{"formula": "LaPd3Se4", "sg": "Pm-3n", "xc": "r²SCAN", "interband ε2 (0.5 eV)": 20, "interband ε2 (0.75 eV)": 7.4, "interband ε2 (1 eV)": 6.7, "interband ε2 (1.25 eV)": 7.1, "interband ε2 (1.5 eV)": 9.4, "interband ε2 (2 eV)": 13}
{"formula": "lanthanum yttrium antimonide LaY2Sb3", "sg": "Immm, No. 71", "xc": "r2SCAN+rVV10", "interband ε2 (3 eV)": 11, "interband ε2 (5 eV)": 10}
{"formula": "palladium diselenide", "sg": "C2/m, No. 12", "xc": "r²SCAN", "interband ε2 (0.5 eV)": 64, "interband ε2 (0.75 eV)": 53, "interband ε2 (1 eV)": 30, "interband ε2 (1.25 eV)": 26, "interband ε2 (1.5 eV)": 25, "interband ε2 (2 eV)": 18}
{"formula": "GdTl", "sg": "P4/mmm", "xc": "r²SCAN", "interband ε2 (3 eV)": 13, "interband ε2 (5 eV)": 7.5}
{"formula": "Ca-Mg-Ag compound Ca3Mg4Ag4", "sg": "Immm, No. 71", "xc": "r²SCAN", "interband ε2 (3 eV)": 3.2, "interband ε2 (5 eV)": 2.8}
{"formula": "calcium yttrium nickel silicide CaYNi2Si4", "sg": "Amm2, No. 38", "xc": "r²SCAN", "interband ε2 (0.5 eV)": 43, "interband ε2 (0.75 eV)": 31, "interband ε2 (1 eV)": 22, "interband ε2 (1.25 eV)": 13, "interband ε2 (1.5 eV)": 10, "interband ε2 (2 eV)": 13}
{"formula": "In4GaBi2", "sg": "Cmmm", "xc": "r2SCAN+rVV10", "interband ε2 (3 eV)": 13, "interband ε2 (5 eV)": 2.5}
{"formula": "silver niobium sulfide AgNb3S6", "sg": "P6_3/mcm, No. 193", "xc": "r²SCAN", "interband ε2 (3 eV)": 13, "interband ε2 (5 eV)": 12}
{"formula": "Sr3LaZn4", "sg": "P4/mmm", "xc": "r²SCAN", "interband ε2 (0.5 eV)": 86, "interband ε2 (0.75 eV)": 58, "interband ε2 (1 eV)": 30, "interband ε2 (1.25 eV)": 18, "interband ε2 (1.5 eV)": 15, "interband ε2 (2 eV)": 13}
{"formula": "BaIrZn3", "sg": "Pm-3m", "xc": "r²SCAN", "interband ε2 (0.5 eV)": 5.7, "interband ε2 (0.75 eV)": 5.4, "interband ε2 (1 eV)": 4.1, "interband ε2 (1.25 eV)": 4.5, "interband ε2 (1.5 eV)": 3.9, "interband ε2 (2 eV)": 4.0}
{"formula": "Ca-Au-Sn compound Ca3Au9Sn2", "sg": "Immm, No. 71", "xc": "r²SCAN", "interband ε2 (3 eV)": 6.1, "interband ε2 (5 eV)": 5.6}
{"formula": "Ga2Al2Sn", "sg": "I4/mmm", "xc": "r²SCAN", "interband ε2 (0.5 eV)": 53, "interband ε2 (0.75 eV)": 70, "interband ε2 (1 eV)": 111, "interband ε2 (1.25 eV)": 76, "interband ε2 (1.5 eV)": 72, "interband ε2 (2 eV)": 48}
{"formula": "Mg3Zn2As4", "sg": "C2/m", "xc": "r²SCAN", "interband ε2 (0.5 eV)": 4.9, "interband ε2 (0.75 eV)": 2.5, "interband ε2 (1 eV)": 2.6, "interband ε2 (1.25 eV)": 2.3, "interband ε2 (1.5 eV)": 2.7, "interband ε2 (2 eV)": 4.2}
{"formula": "zirconium nickel silicide Zr3NiSi2", "sg": "Pnma, No. 62", "xc": "r²SCAN", "interband ε2 (0.5 eV)": 58, "interband ε2 (0.75 eV)": 40, "interband ε2 (1 eV)": 34, "interband ε2 (1.25 eV)": 31, "interband ε2 (1.5 eV)": 24, "interband ε2 (2 eV)": 19}
{"formula": "Sc-Ir-Zn compound Sc4IrZn3", "sg": "P4/mmm, No. 123", "xc": "r²SCAN", "interband ε2 (0.5 eV)": 74, "interband ε2 (0.75 eV)": 28, "interband ε2 (1 eV)": 14, "interband ε2 (1.25 eV)": 14, "interband ε2 (1.5 eV)": 17, "interband ε2 (2 eV)": 15}
{"formula": "magnesium zirconium antimonide MgZr5Sb3", "sg": "P6_3/mcm, No. 193", "xc": "r²SCAN", "interband ε2 (0.5 eV)": 68, "interband ε2 (0.75 eV)": 47, "interband ε2 (1 eV)": 36, "interband ε2 (1.25 eV)": 28, "interband ε2 (1.5 eV)": 27, "interband ε2 (2 eV)": 19}
{"formula": "molybdenum nickel silicide Mo9NiSi6", "sg": "I-42m, No. 121", "xc": "r²SCAN", "interband ε2 (0.5 eV)": 78, "interband ε2 (0.75 eV)": 67, "interband ε2 (1 eV)": 62, "interband ε2 (1.25 eV)": 57, "interband ε2 (1.5 eV)": 44, "interband ε2 (2 eV)": 26}
{"formula": "scandium rhodium zinc boride Sc2Rh5ZnB2", "sg": "P4/mbm, No. 127", "xc": "r²SCAN", "interband ε2 (3 eV)": 14, "interband ε2 (5 eV)": 11}
{"formula": "LaCo2Ga2", "sg": "I4/mmm", "xc": "r²SCAN", "interband ε2 (0.5 eV)": 43, "interband ε2 (0.75 eV)": 35, "interband ε2 (1 eV)": 33, "interband ε2 (1.25 eV)": 29, "interband ε2 (1.5 eV)": 32, "interband ε2 (2 eV)": 17}
{"formula": "lanthanum iron cobalt silicide La2FeCoSi2", "sg": "P-4m2, No. 115", "xc": "r²SCAN", "interband ε2 (3 eV)": 14, "interband ε2 (5 eV)": 8.5}
{"formula": "Mg-Zn-Ga compound Mg4ZnGa2", "sg": "Cmcm, No. 63", "xc": "r²SCAN", "interband ε2 (3 eV)": 9.5, "interband ε2 (5 eV)": 1.7}
{"formula": "Y-Ag-Zn-In compound YAgZnIn", "sg": "F-43m, No. 216", "xc": "r²SCAN", "interband ε2 (3 eV)": 13, "interband ε2 (5 eV)": 6.0}
{"formula": "Ag-Au-Zn compound Ag5Au4Zn4", "sg": "I4/m, No. 87", "xc": "r²SCAN", "interband ε2 (3 eV)": 5.8, "interband ε2 (5 eV)": 3.9}
{"formula": "Ba6Pt2NBr3", "sg": "C2/m, No. 12", "xc": "r2SCAN+rVV10", "interband ε2 (3 eV)": 2.6, "interband ε2 (5 eV)": 5.4}